Calculated properties

GaMgLaCa (F-43m, cubic) / DFT (r2SCAN) / ωp 2.96 eV / RMS Fermi velocity 4.83 ×10⁵ m/s / ρλ 28.9 ×10⁻¹⁶ Ω m²
RhCaGe₃ (Cmmm, orthorhombic) / DFT (r2SCAN) / ωp 4.24 eV / RMS Fermi velocity 5.88 ×10⁵ m/s / ρλ 16.8 ×10⁻¹⁶ Ω m² / minimum plasma energy ħω_p 3.15 eV / maximum plasma frequency 5.20 eV / product of resistivity and electron mean free path along the most favourable axis 11.6 ×10⁻¹⁶ Ω m²
MnRuP (P-62m) / DFT (r2SCAN) / ωp 3.03 eV / RMS Fermi velocity 4.18 ×10⁵ m/s / ρλ 23.9 ×10⁻¹⁶ Ω m² / minimum plasma energy ħω_p 2.16 eV / maximum plasma frequency 4.26 eV / product of resistivity and electron mean free path along the most favourable axis 12.1 ×10⁻¹⁶ Ω m²
AlCoNb₆ (Pm-3, cubic) / DFT (r2SCAN) / ωp 3.71 eV / RMS Fermi velocity 2.96 ×10⁵ m/s / ρλ 11.6 ×10⁻¹⁶ Ω m² / current spin polarisation P -3 %
Zn₂AuAgBa (Imm2, orthorhombic) / DFT (r2SCAN) / ωp 4.88 eV / RMS Fermi velocity 6.79 ×10⁵ m/s / ρλ 15.2 ×10⁻¹⁶ Ω m² / minimum plasma energy ħω_p 4.37 eV / maximum plasma frequency 5.22 eV / product of resistivity and electron mean free path along the most favourable axis 12.7 ×10⁻¹⁶ Ω m²
In₂Ba₅Ge (I4/mcm, tetragonal) / DFT (r2SCAN) / ωp 1.69 eV / RMS Fermi velocity 3.17 ×10⁵ m/s / ρλ 59.1 ×10⁻¹⁶ Ω m² / minimum plasma energy ħω_p 1.09 eV / maximum plasma frequency 1.91 eV / product of resistivity and electron mean free path along the most favourable axis 46.4 ×10⁻¹⁶ Ω m²
Zr₂ScMgN₄ (Imma, orthorhombic) / DFT (r2SCAN) / ωp 4.78 eV / RMS Fermi velocity 8.04 ×10⁵ m/s / ρλ 17.4 ×10⁻¹⁶ Ω m² / minimum plasma energy ħω_p 4.49 eV / maximum plasma frequency 4.97 eV / product of resistivity and electron mean free path along the most favourable axis 16.4 ×10⁻¹⁶ Ω m²
RhAcBa₂O₆ (C2/m, monoclinic) / DFT (r2SCAN) / ωp 0.81 eV / RMS Fermi velocity 1.18 ×10⁵ m/s / ρλ 97.5 ×10⁻¹⁶ Ω m² / minimum plasma energy ħω_p 0.59 eV / maximum plasma frequency 1.02 eV / product of resistivity and electron mean free path along the most favourable axis 69.4 ×10⁻¹⁶ Ω m²
Au₃FeSc₄ (P4/mmm, tetragonal) / DFT (r2SCAN) / ωp 5.02 eV / RMS Fermi velocity 4.67 ×10⁵ m/s / ρλ 10.4 ×10⁻¹⁶ Ω m² / minimum plasma energy ħω_p 4.03 eV / maximum plasma frequency 5.44 eV / product of resistivity and electron mean free path along the most favourable axis 8.68 ×10⁻¹⁶ Ω m²
Pt₂PTe₂ (P6₃/mmc, hexagonal) / r2SCAN+rVV10 / ωp 4.22 eV / RMS Fermi velocity 5.43 ×10⁵ m/s / ρλ 15.8 ×10⁻¹⁶ Ω m² / minimum plasma energy ħω_p 4.12 eV / maximum plasma frequency 4.40 eV / product of resistivity and electron mean free path along the most favourable axis 15.2 ×10⁻¹⁶ Ω m²
Au₃Ba₂Ge (Pmm2, orthorhombic) / DFT (r2SCAN) / ωp 3.22 eV / RMS Fermi velocity 4.82 ×10⁵ m/s / ρλ 24.5 ×10⁻¹⁶ Ω m² / minimum plasma energy ħω_p 2.83 eV / maximum plasma frequency 3.87 eV / product of resistivity and electron mean free path along the most favourable axis 19.4 ×10⁻¹⁶ Ω m²
Ga₂Cr₃TiC₂ (P3m1, trigonal) / DFT (r2SCAN) / ωp 2.52 eV / RMS Fermi velocity 3.02 ×10⁵ m/s / ρλ 25.5 ×10⁻¹⁶ Ω m² / minimum plasma energy ħω_p 0.36 eV / maximum plasma frequency 3.08 eV / product of resistivity and electron mean free path along the most favourable axis 17.2 ×10⁻¹⁶ Ω m²
Sn₂Y₂Sr₂S (I4/mmm, tetragonal) / DFT (r2SCAN) / ωp 1.77 eV / RMS Fermi velocity 4.63 ×10⁵ m/s / ρλ 77.8 ×10⁻¹⁶ Ω m² / minimum plasma energy ħω_p 1.29 eV / maximum plasma frequency 1.97 eV / product of resistivity and electron mean free path along the most favourable axis 65.6 ×10⁻¹⁶ Ω m²
Al₅Ag₆ (Cm, monoclinic) / DFT (r2SCAN) / ωp 5.59 eV / RMS Fermi velocity 7.94 ×10⁵ m/s / ρλ 13.6 ×10⁻¹⁶ Ω m² / minimum plasma energy ħω_p 4.76 eV / maximum plasma frequency 6.25 eV / product of resistivity and electron mean free path along the most favourable axis 11.9 ×10⁻¹⁶ Ω m²
NbVPt2 (Cmmm) / DFT (r2SCAN) / ωp 4.49 eV / RMS Fermi velocity 4.37 ×10⁵ m/s / ρλ 11.9 ×10⁻¹⁶ Ω m² / minimum plasma energy ħω_p 4.31 eV / maximum plasma frequency 4.82 eV / product of resistivity and electron mean free path along the most favourable axis 11.8 ×10⁻¹⁶ Ω m²
ZnRh₄Nb₅ (P4/mmm, tetragonal) / DFT (r2SCAN) / ωp 5.78 eV / RMS Fermi velocity 5.29 ×10⁵ m/s / ρλ 8.15 ×10⁻¹⁶ Ω m² / minimum plasma energy ħω_p 4.11 eV / maximum plasma frequency 6.46 eV / product of resistivity and electron mean free path along the most favourable axis 6.55 ×10⁻¹⁶ Ω m²